DFT results

ZrTi2Ru (P4mm)
functional: PET-OMAD-S (machine-learned potential)
conventional cell volume: 66.84 Å³
number of atoms in the cell: 4

KTaSe3 (Pm-3m)
functional: PBE
conventional cell volume (5 atoms): 134.5 Å³

BaZrNbSe5 (P1)
functional: r2SCAN
conventional cell volume: 936.0 Å³
number of formula units Z: 4

TiGe2O6 (P42/mnm)
functional: HSEsol
conventional cell volume: 169.9 Å³
number of formula units Z: 2
volume per atom: 9.440 Å³

IrCu6Al (R-3m)
functional: LDA
conventional cell volume (hexagonal axes, Z = 3): 282.3 Å³
volume per atom: 11.76 Å³

PdNi2Si6 (Fmmm)
functional: r2SCAN
conventional cell volume (Z = 4): 503.7 Å³

skutterudite CoAs3
functional: r2SCAN+D4
conventional cell volume (Z = 8): 545.3 Å³

Sn2Pt2S6TeSe (P1)
functional: rVV10
conventional cell volume: 272.8 Å³
number of atoms in the cell: 12

Ni5As2 (Ibam)
functional: r2SCAN
conventional cell volume: 326.7 Å³
number of formula units Z: 4

GaAl2P3 (I-4m2)
functional: LDA
conventional cell volume (Z = 2): 241.1 Å³

CsCl-type TlBr (Pm-3m)
functional: PBEsol
conventional cell volume: 59.94 Å³
number of atoms in the cell: 2
volume per atom: 29.97 Å³

La3Mg3Ni2Au (P-62m)
functional: r2SCAN
conventional cell volume: 208.6 Å³
number of formula units Z: 1

TiVSb (P63/mmc)
functional: r2SCAN
conventional cell volume: 106.6 Å³
number of atoms in the cell: 6
volume per atom: 17.76 Å³

Cu2NiIn (Pmmn)
functional: r2SCAN
conventional cell volume (Z = 2): 106.6 Å³
volume per atom: 13.32 Å³

ZnSn3O4 (P4/mmm)
functional: MACE-MPA-0 (machine-learned potential)
conventional cell volume (Z = 1): 146.0 Å³

Zr5MoZn4 (P4/mmm)
functional: r2SCAN
conventional cell volume (10 atoms): 185.2 Å³

Sc5Ge4 (Pnma)
functional: PBEsol
conventional cell volume: 688.0 Å³
number of formula units Z: 4

SiGe9 (R3m)
functional: MACE-MPA-0 (machine-learned potential)
conventional cell volume (hexagonal axes, 30 atoms): 690.9 Å³

MnFe2Co3 (P4/mmm)
functional: r2SCAN
conventional cell volume (Z = 1): 69.00 Å³

Ni2TiAl (Fm-3m)
functional: PBEsol
conventional cell volume (Z = 4): 197.9 Å³

Hf2BN (P-6m2)
functional: r2SCAN
conventional cell volume: 198.1 Å³
number of formula units Z: 4

zincblende GaN (F-43m)
functional: MS-B86bl
conventional cell volume (8 atoms): 92.41 Å³

Ba16ThSn15O48 (Fm-3m)
functional: B3LYP
conventional cell volume (320 atoms): 4730 Å³
volume per atom: 14.78 Å³

W2TiSiC4 (P3m1)
functional: SCAN
conventional cell volume: 97.06 Å³
number of formula units Z: 1

RuPdZn2 (Fm-3m)
functional: PBEsol+SOC
conventional cell volume (16 atoms): 214.4 Å³

Ca3MgS4 (Cmmm)
functional: MACE-MPA-0 (machine-learned potential)
conventional cell volume: 351.8 Å³
number of formula units Z: 2
volume per atom: 21.99 Å³

Cu2SnSiP4 (Aem2)
functional: PBEsol
conventional cell volume: 609.7 Å³
number of atoms in the cell: 32

Ga2O3 (Pnma)
functional: SevenNet-0+D3(BJ) (machine-learned potential)
remark: doubtful: the cells may differ in a second way, such as a distortion that only some of them made, so their differences needn't come from the stated change
conventional cell volume (20 atoms): 230.8 Å³

CdZnSc4O8 (F-43m)
functional: optB88-vdW
conventional cell volume (56 atoms): 711.5 Å³

MgAuZn2 (I4/mmm)
functional: HSE06
conventional cell volume (8 atoms): 128.4 Å³

Zr3Au (P4/mmm)
functional: MS-PBEl
conventional cell volume (4 atoms): 85.85 Å³

K2Nb4V2O13 (C2/m)
functional: PBE+U
conventional cell volume (42 atoms): 611.5 Å³